First-principles data

TiMo3 in Immm by EAM (force field) => cell volume 128.3 Å³, number of atoms in the cell 8, volume per atom 16.04 Å³
LaRu2SiP in I4mm, tetragonal by r²SCAN => cell volume (Z = 2) 174.5 Å³